r2SCAN+rVV10 predicts that strontium tellurite in R-3 has a calculated least direct gap of 4.19 eV and a calculated band gap with spin-orbit coupling of 3.81 eV.

HSE gives BaAs$_{2}$O$_{6}$ in P6$_{3}$/mcm a calculated least direct gap of 5.74 eV and a calculated band gap with spin-orbit coupling of 5.43 eV.

GW (G0W0 from r2SCAN) predicts that Sn$_{6}$SiO$_{8}$ in F-43m has a calculated least direct gap of 3.20 eV, a quasiparticle weight at valence top of 0.78, a quasiparticle weight at conduction bottom of 0.81, a calculated band gap with spin-orbit coupling of 2.86 eV and a calculated least direct gap with spin-orbit coupling of 3.17 eV.

HSE gives CaLa$_{2}$Cu$_{2}$O$_{7}$ in I4/mmm a calculated least direct gap of 2.14 eV.